Simulation summary

Compound, Space group, System, experiment, Method, Remark, Result
NaGe2VO6, C2/c, -, -, r2SCAN+U, -, field gradient Vzz (Na) 0.93 ×10²¹ V/m²; field gradient's asymmetry (Na) 0.24; quadrupole coupling size (Na) 2.33 MHz; highest NQR line (Na) 1.18 MHz; field gradient Vzz (Ge) -6.98 ×10²¹ V/m²; field gradient's asymmetry (Ge) 0.26
ZrGa2Al3, C2/c, -, -, r²SCAN, -, field gradient Vzz (Zr) -2.74 ×10²¹ V/m²; field gradient's asymmetry (Zr) 0.45; quadrupole coupling size (Zr) 11.7 MHz; highest NQR line (Zr) 3.37 MHz; field gradient Vzz (Ga) -5.80 ×10²¹ V/m²; field gradient's asymmetry (Ga) 0.76
AlZr2Sb3, P-4m2, -, -, HSE06 with spin-orbit coupling, -, computed band gap 0.0 eV
SnPb3Hg2S6, P3m1, -, -, GGA-PBEsol, -, volume 23 Å³/atom
KNaPrNbO5, P4/nmm, at 300 K, -, r²SCAN, -, lattice thermal conductivity within one 100 nm grain (a) 2.5 W/(m K); lattice thermal conductivity within one 100 nm grain (b) 2.5 W/(m K); lattice thermal conductivity within one 100 nm grain (c) 1.6 W/(m K)
CrP2O7, P2_1, -, -, r²SCAN, -, computed band gap 0.5 eV
TcLa4Cl5, C2/m, -, -, r2SCAN+rVV10, -, plasma frequency 1.03 eV; rms Fermi velocity 1.92 ×10⁵ m/s; resistivity times mean free path 99.0 ×10⁻¹⁶ Ω m²; lowest plasma frequency 0.25 eV; highest plasma frequency 1.66 eV; resistivity times mean free path along best axis 39.9 ×10⁻¹⁶ Ω m²
ZrMg4N4, P-1, "aluminum-for-magnesium substitution, 2i site at (0.26, 0.74, 0.5)", -, r2SCAN with HSE06 band edges, -, transition level above valence band (+1/0) 2.38 eV; transition level below conduction band (+1/0) 0.03 eV
KNaNdTaO5, P4/nmm, -, -, r²SCAN, -, mean phonon frequency (K) 105 cm-1; mean phonon frequency (Na) 233 cm-1; mean phonon frequency (Nd) 136 cm-1; mean phonon frequency (Ta) 191 cm-1; mean phonon frequency (O) 419 cm-1
Zn4CsP2As, P4/mmm, -, -, HSE, doubtful: it includes the strain energy of another functional's geometry, formation energy -0.4 eV/atom
V2ScO6, Cm, -, -, r2SCAN+U, -, formation energy -2.8 eV/atom
Sc2C, P-3m1, -, -, MN15-L, -, reflectance at 589 nm 30.02 %; refractive index at 589 nm 2.661; extinction coefficient at 589 nm 1.344; refractive index at 193 nm 2.010; extinction coefficient at 193 nm 1.403
BaSr2TeO6, P21/c, -, -, r²SCAN, -, elastic constant (C46) -6.4 GPa
PuNpLi2F8, I-4, -, -, r²SCAN, -, energy above hull 51 meV/atom; cohesive energy 5.29 eV/atom; density 6.73 g/cm³; formation energy with spin-orbit coupling -3.778 eV/atom
BeSiAs2, P-4m2, temperature: 300, -, r²SCAN, -, lattice thermal conductivity in its best direction at 300 K by the Boltzmann equation in r2SCAN 173.28 W/(m K); mean lattice thermal conductivity with one isotope of each element at 300 K by the Boltzmann equation in r2SCAN 159.97 W/(m K); share of the heat-carrying phonons' scattering that is by four-phonon collisions at 300 K by the Boltzmann equation in r2SCAN 16.9 %; free path beyond which half of the heat is carried at 300 K by the Boltzmann equation in r2SCAN 366.0 nm; lattice thermal conductivity along a at 300 K by the Boltzmann equation in r2SCAN 173.28 W/(m K); lattice thermal conductivity along b at 300 K by the Boltzmann equation in r2SCAN 173.28 W/(m K)
USrBa2O6, Fm-3m, -, "USrBa2O6 (perovskite type): formation enthalpy = -3257.3 kJ/mol, or -3.376 eV/atom (298.15 K, solution calorimetry)", r²SCAN, -, energy above hull 74 meV/atom; cohesive energy 6.11 eV/atom; density 6.53 g/cm³; formation energy with spin-orbit coupling -3.300 eV/atom
Y5TeSe4, C2/m, -, -, r2SCAN+rVV10, -, states at the Fermi level per eV per atom of its element (Y 4d) 0.80; states at the Fermi level per eV per atom of its element (Te 5s) 0.009; states at the Fermi level per eV per atom of its element (Te 5p) 0.084; states at the Fermi level per eV per atom of its element (Se 4p) 0.074
CaAc2PtO6, P21/c, -, -, r²SCAN, -, "electrons per atom (filled shells, Pt 5d) 7.6; band centre from the valence band top (filled shells, Pt 5d) -3.48 eV; electrons per atom (filled shells, Ac 6d) 1.1; band centre from the valence band top (filled shells, Ac 6d) -3.07 eV; electrons per atom (filled shells, Ac 5f) 0.4; band centre from the valence band top (filled shells, Ac 5f) -2.70 eV"
MgCa5Se6, C2/m, conduction electrons, -, r2SCAN with spin–orbit coupling, -, highest power factor over relaxation time (300 K) 11 ×10¹⁰ W/(m K² s); highest power factor over relaxation time (600 K) 29 ×10¹⁰ W/(m K² s); highest power factor over relaxation time (900 K) 49 ×10¹⁰ W/(m K² s)
C10H24Mn2O14, P-1, -, -, r2SCAN+rVV10, -, "electrons per atom (filled shells, O 2p) 4.9; band centre from the valence band top (filled shells, O 2p) -5.18 eV"
AlBeAsTe, R3m, temperature: 300, -, r²SCAN, -, lattice thermal conductivity in its best direction at 300 K by the Boltzmann equation in r2SCAN 60.52 W/(m K); mean lattice thermal conductivity with one isotope of each element at 300 K by the Boltzmann equation in r2SCAN 64.64 W/(m K); share of the heat-carrying phonons' scattering that is by four-phonon collisions at 300 K by the Boltzmann equation in r2SCAN 10.5 %; free path beyond which half of the heat is carried at 300 K by the Boltzmann equation in r2SCAN 175.7 nm; lattice thermal conductivity along a at 300 K by the Boltzmann equation in r2SCAN 60.52 W/(m K); lattice thermal conductivity along b at 300 K by the Boltzmann equation in r2SCAN 60.52 W/(m K)
CoIr, Pnma, "(100)-oriented surface, 9.1 Å thick film", -, r²SCAN, -, magnetic moment 1.2 μB/atom
glassy As24S76 (at.%), -, -, -, r2SCAN with HSE06's shift, "a learned potential made the glass; this method failed a lab check: Tauc gap, between like materials", computed Tauc gap 2.224 eV
InCoLa2, P4/mmm, -, -, r2SCAN with spin–orbit coupling, -, spin magnetisation 0.09 T